DFT results

| compound | space group | functional | single-crystal elastic constant C45 [GPa] | single-crystal elastic constant C46 [GPa] | single-crystal elastic constant C56 [GPa] |
|---|---|---|---|---|---|
| Ca(HSeO3)2·H2O | P-1 | r²SCAN | -1.0 | 1.3 | -0.4 |